Compound; Symmetry; Case; Functional; Remark; Result
Ta6Fe7 μ phase; -; -; r²SCAN+rVV10, for the best-conducting or the mean polarisation; above a zero of ε1 at 1.14 eV that is too damped to count; lowest plasmon energy (best-conducting or mean polarization) 21.42 eV
MgLaCuP2; #156; -; PET-OMAD-S (machine-learned potential); -; E_form -0.92 eV/atom
La2Rh4PtBi3; #115; -; r2SCAN; -; volume per atom 22.2 Å³/atom
BaSrMgS3; Pnma; at 600 K; r²SCAN+rVV10; -; "intragrain lattice thermal conductivity along a for a grain size of 100 nm 0.90 W m-1 K-1; single-grain lattice thermal conductivity κ_l (b axis, 100 nm grain) 1.4 W m-1 K-1; single-grain lattice thermal conductivity κ_l (c axis, 100 nm grain) 0.78 W m-1 K-1"
Zr5H8; #87; -; r2SCAN; -; "imaginary dielectric function ε_2 (interband only) at 3 eV 10; imaginary dielectric function ε_2 (interband only) at 5 eV 6.9"
silver copper sulfide; #63; missing silver atom (VAg), Δμ at the growth limit of lowest defect ΔH_f; r²SCAN with HSE06 band edges; -; formation energy ΔE_f with the Fermi level at the center of the bandgap -0.06 eV
WPtGa4; #22; -; Meep, on r²SCAN with the gap of HSE06; -; "wire grid polarizer contrast ratio at 365 nm 50.6 dB; WGP transmittance at 365 nm 59 %"
CsCoHP3O10; #5; -; r²SCAN+U shifted to the HSE06 gap; -; "absorption threshold for vertical transitions at α = 1 μm⁻¹ 2.98 eV; calculated absorption edge offset above E_g 0.02 eV; absorption threshold for vertical transitions at α = 10 μm⁻¹ 3.32 eV; direct optical absorption coefficient α at λ = 589 nm 0.00 per μm; ideal solar cell efficiency η (thickness L = 0.5 μm, direct absorption) 4.7 %"
Ba2GeO4; I4/mmm; +2% uniaxial strain along [001]; rigid-ion Morse (force field); -; lowest zone-centre optic mode frequency (negative when imaginary) 101.1 1/cm
Mg2Zn; P-62m; -; r2SCAN; -; (ρλ)_max (worst transport axis) 15.7 ×10⁻¹⁶ Ω m²
orthorhombic silver sulfate; #70; missing silver atom (VAg); r²SCAN with HSE06 band edges; further charges may be stable; "no-phonon line energy for electron trapping by the defect in charge state 0 1.89 eV; lattice reorganization energy λ (e⁻ capture, initial q = 0) 1.06 eV; average phonon energy for electron capture in charge state 0 63 meV; classical CC-diagram barrier to nonradiative electron trapping by a defect of charge 0 0.16 eV; emission peak energy for radiative electron capture in charge state 0 0.82 eV; spectral width of the emission at T = 300 K (e⁻ capture, initial q = 0) 0.67 eV"
Au3BrI2; #44; -; PET-OMAD-S (machine-learned potential); -; E_form 0.03 eV/atom
Ca2CoHfO6; P21/c; -; r²SCAN+U; -; "calculated smallest direct gap 1.74 eV; calculated band gap with SOC 1.67 eV"
ScCu4In; #216; -; r2SCAN; -; DOS at the Fermi level 0.067 per eV per atom
interface between In (101) and ZrO2-terminated BaZrO3 (001); -; -; r²SCAN+rVV10; -; equilibrium interface separation d_eq 2.68 angstrom
silver hexafluorotantalate; #166; -; SevenNet-l3i5 (machine-learned potential); doubtful: the cell is unstable against strain in DFT; "second-order elastic constant C11 16.38 GPa; second-order elastic constant C12 55.03 GPa; second-order elastic constant C13 12.97 GPa; second-order elastic constant C33 17.97 GPa; second-order elastic constant C44 7.27 GPa"
MgBeGe2P4; I-4; -; HSE06; -; volume per atom 19.7 Å³/atom
melt-quenched amorphous SiScOxNy (Si:Sc = 92:8, O:N = 60:40); -; -; HSE06; a learned potential made the glass; calculated gap with tail states 4.063 eV
Cr3Rh(111) surface; #223; terminated by a half-occupied layer of Cr, with Rh beneath; r2SCAN; -; sphere-integrated magnetisation of the outermost chromium atoms 3.44 μ_B
Zn2Ga2O5; #160; -; r2SCAN; -; "optical dielectric constant 4.05; ionic part of the relative permittivity 8.17; refractive index n 2.01; double refraction 0.008; sub-bandgap reflectance 0.113; clamped-ion polarisability 11.8 Å³ per formula unit"
Pd4Au; #71; -; r²SCAN + spin-orbit coupling; -; orbital moment of Au for c-axis magnetisation 0.019 μ_B
CuYTe2; I-42d; -; PET-MAD-S 1.6 (machine-learned potential); -; E_form -0.85 eV/atom
Pd3Ag2Pb; #65; -; PET-OMat-S (machine-learned potential); without LO-TO splitting; highest phonon wavenumber at q = 0 (without LO–TO splitting) 167 1/cm
Mn3GeC; Pm-3m; -; r2SCAN; -; "mean atoms-in-molecules (AIM) basin volume for Mn 11.0 Å3; mean atoms-in-molecules (AIM) basin volume for Ge 20.3 Å3; mean atoms-in-molecules (AIM) basin volume for C 10.5 Å3"